Computed values

crystal & space group & case & theory & remark & result \\
\hline
SnPt$_2$HfCa & I$\bar{4}$m2 & - & PBEsol & - & lowest optical phonon frequency at Γ (imaginary shown as negative) 81.95 1/cm \\
Hf$_3$S$_3$SeTe$_2$ & P31m & - & optB88-vdW & - & lowest optical phonon frequency at Γ (imaginary shown as negative) 54.71 1/cm \\
PbTa$_3$ & Cmcm & - & PBEsol & - & lowest optical phonon frequency at Γ (imaginary shown as negative) 42.47 1/cm \\
RuRh4Ti5 & P4/mmm & - & PET-OMat-S (machine-learned potential) & - & lowest optical phonon frequency at Γ (imaginary shown as negative) 56.30 1/cm \\
Mg$_2$BaAs$_2$O$_8$ & R$\bar{3}$ & - & r2SCAN+D4 & - & lowest optical phonon frequency at Γ (imaginary shown as negative) 83.75 1/cm; relative permittivity ε$_r$ (electronic contribution, averaged over directions) 3.008; polarization-averaged long-wavelength refractive index 1.734; birefringence Δn (n$_e$ − n$_o$) -0.017 \\
NiTaSi & F$\bar{4}$3m & under 15 GPa pressure & HSE06 & - & lowest optical phonon frequency at Γ (imaginary shown as negative) 268.4 1/cm \\
Bi$_2$In$_2$AuAg & F222 & - & PBEsol & - & lowest optical phonon frequency at Γ (imaginary shown as negative) 36.51 1/cm \\
PtMn$_2$Ge & P4/mmm & under uniaxial strain of -1.2% in the [100] direction & r²SCAN & - & lowest optical phonon frequency at Γ (imaginary shown as negative) 100.8 1/cm \\
TiVC2 & R3m & - & PBEsol & - & lowest optical phonon frequency at Γ (imaginary shown as negative) 247.4 1/cm \\
In$_3$AlN$_2$PAs & P1 & - & PBEsol & - & lowest optical phonon frequency at Γ (imaginary shown as negative) 75.27 1/cm \\
Pd$_9$Ca$_2$Sr & R$\bar{3}$m & - & MACE-MPA-0 (machine-learned potential) & - & lowest optical phonon frequency at Γ (imaginary shown as negative) 57.94 1/cm \\
InSc$_2$Al & P4/mmm & - & PBEsol & doubtful: differences from other cells or methods may come from unequal k-meshes, smearings or other settings & lowest optical phonon frequency at Γ (imaginary shown as negative) 130.4 1/cm \\
Ga$_2$Au$_2$MgSr & P$\bar{3}$m1 & - & PBEsol & - & lowest optical phonon frequency at Γ (imaginary shown as negative) 57.59 1/cm; phonon-induced electrical resistivity parallel to the basal plane at 300 K 10.69 μΩ cm; c-axis resistivity due to electron-phonon scattering at 300 K 85.97 μΩ cm; total EPC strength λ 0.403; mean free path of electrons at 300 K 9.612 nm \\
Zn$_4$Si$_3$GeN$_8$ & P1 & under 6 GPa pressure & PBEsol & - & lowest optical phonon frequency at Γ (imaginary shown as negative) 136.7 1/cm; relative permittivity ε$_r$ (electronic contribution, averaged over directions) 5.308; polarization-averaged long-wavelength refractive index 2.304 \\
SnSi4C5 & I-4 & - & PBEsol & - & lowest optical phonon frequency at Γ (imaginary shown as negative) 224.6 1/cm; relative permittivity ε$_r$ (electronic contribution, averaged over directions) 7.801; mean phonon thermal conductivity κ$_{ph}$ at a temperature of 300 K 115.9 W/(m K); κ$_{lat}$ ⊥ c at 300 K 115.9 W/(m K); c-axis lattice thermal conductivity at 300 K 116.0 W/(m K); lattice thermal conductivity (κ$_{xx}$ + κ$_{yy}$ + κ$_{zz}$)/3 at 300 K with one isotope per element 132.8 W/(m K) \\
Pt$_2$Hf$_3$SSe$_9$ & P3m1 & under uniaxial strain of +0.5% in the [1$\bar{1}$00] direction & rVV10 & - & lowest optical phonon frequency at Γ (imaginary shown as negative) 12.78 1/cm \\
GaNiMo$_2$ & F$\bar{4}$3m & - & PBEsol & - & lowest optical phonon frequency at Γ (imaginary shown as negative) 142.4 1/cm \\
MnCaSi$_2$O$_6$ & R$\bar{3}$ & under uniaxial strain of -1% in the [11$\bar{2}$0] direction & rigid-ion Morse (force field) & - & lowest optical phonon frequency at Γ (imaginary shown as negative) 92.70 1/cm \\
VZr$_2$HfN$_4$ & C2 & - & MACE-MPA-0 (machine-learned potential) & - & lowest optical phonon frequency at Γ (imaginary shown as negative) 48.70 1/cm \\
wurtzite BP & - & +1.5% (11$\bar{2}$0) biaxial strain & PET-OMAD-S (machine-learned potential) & - & lowest optical phonon frequency at Γ (imaginary shown as negative) 194.1 1/cm \\
Y$_2$Se$_3$ & Fddd & same cell size and shape as Y$_2$S$_3$ & r²SCAN & - & lowest optical phonon frequency at Γ (imaginary shown as negative) 45.35 1/cm \\
Al5P2As2Bi & R3m & - & r²SCAN & - & lowest optical phonon frequency at Γ (imaginary shown as negative) 38.37 1/cm \\
PtSr$_2$O$_4$ & Cmmm & - & SG4 & - & lowest optical phonon frequency at Γ (imaginary shown as negative) 85.25 1/cm \\
CaSrNCl & R$\bar{3}$m & - & PET-OMAD-S+D3(BJ) (machine-learned potential) & - & lowest optical phonon frequency at Γ (imaginary shown as negative) 59.59 1/cm \\
Ru$_2$LaSiAs & I4mm & under 6 GPa pressure & HSE06 & - & lowest optical phonon frequency at Γ (imaginary shown as negative) 133.3 1/cm \\
TlPSSe$_2$ & Immm & - & r²SCAN & - & lowest optical phonon frequency at Γ (imaginary shown as negative) 14.99 1/cm \\
Zn$_3$Mg$_2$STe$_4$ & R3m & - & r²SCAN & - & lowest optical phonon frequency at Γ (imaginary shown as negative) 25.19 1/cm \\
BeCdSe2 & Cm & at 1 GPa & PBEsol & - & lowest optical phonon frequency at Γ (imaginary shown as negative) 36.57 1/cm; relative permittivity ε$_r$ (electronic contribution, averaged over directions) 7.024; polarization-averaged long-wavelength refractive index 2.650 \\
GaZnNiSr & R3m & same cell size and shape as SrAgZnGa & BEEF-vdW & - & lowest optical phonon frequency at Γ (imaginary shown as negative) 60.22 1/cm \\
Cu2Sb-type AlMnGe & P4/nmm & +2% (110) biaxial strain & MACE-MPA-0 (machine-learned potential) & - & lowest optical phonon frequency at Γ (imaginary shown as negative) 116.3 1/cm \\
TaWS$_2$Se$_2$ & P$\bar{6}$m2 & - & r2SCAN+D3(BJ) & - & lowest optical phonon frequency at Γ (imaginary shown as negative) 21.65 1/cm \\
InBaO$_6$I & P312 & - & HSE06 & - & lowest optical phonon frequency at Γ (imaginary shown as negative) 93.27 1/cm \\